LaFePdSi2 in I-4m2 by r2SCAN -> field gradient Vzz (Pd) 1.04 ×10²¹ V/m², field gradient's asymmetry (Pd) 0.41, quadrupole coupling size (Pd) 16.7 MHz, highest NQR line (Pd) 4.84 MHz, field gradient Vzz (Si) 2.37 ×10²¹ V/m², field gradient's asymmetry (Si) 0.58
CsRb₂PbBr₅ in Immm by r2SCAN+rVV10 -> hole mass (along a) 0.21 m_e, hole mass (along b) 1.9 m_e